Task: estimate the r²SCAN+rVV10 result for Mg2NiP2 (I-4m2).
Answer: unit cell volume (Z = 2) 190.2 Å³ and volume per atom 19.02 Å³